Calculated properties

crystal, symmetry, method, remark, total magnetic moment [μB per formula unit]
LaKS2, "R-3m, #166", r2SCAN, -, 0.00
Mn3Fe4V6O24, P-1, r2SCAN+U, -, 0.00
Cu2Sb-type MnAlGe, P4/nmm, r2SCAN, -, 2.38
Ti2MoHfO8, "Pmmm, #47", revTPSS, another spin order may be lower, 2.01
Fe3U2Si5, "Ibam, #72", r2SCAN, -, 0.00
SiPSe, "Pnna, #52", HSE06+D3, -, 0.00
RuRb2Br6, "Fm-3m, #225", OFR2, other calculations of this phase find no net moment, 2.00
scheelite-type CaMoO4, I41/a, HSE06, -, 0.00
Rh3Sb4, "C2/m, #12", PBE, -, 0.00
Ti2Co, I4/mmm, r2SCAN+rVV10, -, 0.55
Sn2CuZr6, "Cmcm, #63", r2SCAN+rVV10, the magnetic order is undecided, 0.00
Cu2Si2S3O3, Pmm2, r2SCAN+SOC, another spin order may be lower, 0.80
MgLaSi2, "Cmmm, #65", r2SCAN, -, 0.00
Pb2K2Te3, "C2/c, #15", r2SCAN+rVV10, -, 0.00
Fe9O14, P21/c, r2SCAN+U, -, 0.00
Hf2Na6O7, "C2/c, #15", r2SCAN+rVV10, -, 0.00